DFT results

Ni6CuGa5 (space group Cmmm)
functional: DFT-r2SCAN
unit cell volume: 281.8 Å³
number of atoms in the cell: 24

PdPt<sub>2</sub>Al (space group #123)
functional: SevenNet-0 (machine-learned potential)
unit cell volume: 60.31 Å³
number of atoms in the cell: 4

Cd2ZnS3 (space group I-4m2)
functional: SevenNet-l3i5 (machine-learned potential)
unit cell volume (12 atoms): 288.6 Å³

AgCu<sub>3</sub>In (space group #2)
functional: DFT-PBEsol
unit cell volume: 145.0 Å³
number of atoms in the cell: 10

TaVGe (space group Fmmm)
functional: DFT-HSE06
unit cell volume (Z = 8): 373.1 Å³

Ag4TiGeS6 (space group P1)
functional: DFT-PBEsol
unit cell volume (12 atoms): 257.9 Å³

ScPtZn<sub>4</sub> (space group #51)
functional: DFT-r2SCAN
unit cell volume: 196.8 Å³
number of atoms in the cell: 12

Nb<sub>4</sub>AlN<sub>5</sub> (space group #12)
functional: PET-OMat-S (machine-learned potential)
unit cell volume: 210.9 Å³
number of atoms in the cell: 20

Hf<sub>2</sub>ZrN<sub>2</sub> (space group #160)
functional: DFT-PBE
unit cell volume (hexagonal axes): 213.3 Å³
number of formula units Z: 3

MgAg2SiSe4 (space group Pmn21)
functional: PET-OMAD-S (machine-learned potential)
unit cell volume: 390.9 Å³
number of atoms in the cell: 16

Sc<sub>2</sub>Al<sub>2</sub>C<sub>2</sub>Sn (space group #160)
functional: SevenNet-0 (machine-learned potential)
unit cell volume (hexagonal axes, Z = 3): 365.6 Å³

Sn2Te5 (space group C2/m)
functional: WC
remark: doubtful: it relaxed to a cell whose proportions differ from the given one's by over 8%
unit cell volume (Z = 2): 451.1 Å³

InZr<sub>4</sub>Cu (space group #123)
functional: DFT-PBEsol
unit cell volume (6 atoms): 121.7 Å³
volume per atom: 20.28 Å³

Cs3CoBr5 (space group I4/mcm)
functional: DFT-r2SCAN
unit cell volume: 1424 Å³
number of atoms in the cell: 36

Nb<sub>4</sub>P<sub>5</sub> (space group #87)
functional: DFT-r2SCAN
unit cell volume: 308.6 Å³
number of formula units Z: 2
volume per atom: 17.14 Å³

CoBiTe (space group #31)
functional: HSEsol
unit cell volume: 127.5 Å³
number of atoms in the cell: 6